First-principles data

## α-Ga4GeO8
r2SCANh results
volume of the conventional unit cell: 279.5 Å³
number of formula units Z: 2
volume per atom: 10.75 Å³

## Nb
DFT (PBE) results
unit-cell volume: 36.10 Å³
number of atoms in the cell: 2

## Co3MoSi5 in I-4m2
DFT (r2SCAN) results
unit cell volume (18 atoms): 235.9 Å³

## AlSbO4 in C2/m
hybrid DFT (HSE06) results
unit cell volume (Z = 4): 281.5 Å³
volume per atom: 11.73 Å³